{"compound": "silver zirconium fluoride (Ag2ZrF6)", "space_group": "No. 15", "method": "r2SCAN meta-GGA", "energy above hull [meV/atom]": 0.0, "cohesive energy [eV/atom]": 4.65, "density [g/cm³]": 5.92}
{"compound": "C11H11N3O6S", "space_group": "No. 9", "method": "r2SCAN+rVV10", "energy above hull [meV/atom]": 305, "cohesive energy [eV/atom]": 4.85, "density [g/cm³]": 1.64}
{"compound": "LiTiPdGa", "space_group": "F-43m", "method": "r2SCAN meta-GGA", "energy above hull [meV/atom]": 0.0, "cohesive energy [eV/atom]": 3.90, "density [g/cm³]": 6.78}
{"compound": "rubidium ruthenium chloride (Rb3Ru2Cl9)", "space_group": "No. 194", "method": "r2SCAN+rVV10", "energy above hull [meV/atom]": 0.0, "cohesive energy [eV/atom]": 3.51, "density [g/cm³]": 3.63}
{"compound": "K2GdP2S7", "space_group": "No. 5", "method": "r2SCAN+rVV10", "energy above hull [meV/atom]": 2, "cohesive energy [eV/atom]": 4.09, "density [g/cm³]": 2.79}
{"compound": "Li3YU2Te6", "space_group": "C2/m", "method": "r2SCAN+rVV10", "energy above hull [meV/atom]": 18, "cohesive energy [eV/atom]": 4.27, "density [g/cm³]": 6.37, "formation energy with spin-orbit coupling [eV/atom]": -1.224}
{"compound": "NaBaScSi2O7", "space_group": "No. 11", "method": "r2SCAN meta-GGA", "energy above hull [meV/atom]": 0.0, "cohesive energy [eV/atom]": 6.23, "density [g/cm³]": 3.87}
{"compound": "cesium ruthenium chloride (Cs3RuCl6)", "space_group": "No. 12", "method": "r2SCAN+rVV10", "energy above hull [meV/atom]": 52, "cohesive energy [eV/atom]": 3.44, "density [g/cm³]": 3.57}
{"compound": "C14H11F2N3S", "space_group": "No. 2", "method": "r2SCAN+rVV10", "energy above hull [meV/atom]": 334, "cohesive energy [eV/atom]": 5.02, "density [g/cm³]": 1.58}
{"compound": "Hg2P2Se6", "space_group": "No. 15", "method": "r2SCAN+rVV10", "energy above hull [meV/atom]": 0.0, "cohesive energy [eV/atom]": 2.67, "density [g/cm³]": 6.11, "formation energy with spin-orbit coupling [eV/atom]": -0.190, "measured": "density 6.2 g/cm³ (monoclinic, calculated from X-ray cell)"}
{"compound": "SrVOF5", "space_group": "Pbcm", "method": "r2SCAN meta-GGA", "energy above hull [meV/atom]": 0.0, "cohesive energy [eV/atom]": 5.15, "density [g/cm³]": 3.85}
{"compound": "C20H28N4NiO14", "space_group": "No. 2", "method": "r2SCAN+rVV10", "energy above hull [meV/atom]": 121, "cohesive energy [eV/atom]": 4.81, "density [g/cm³]": 1.76}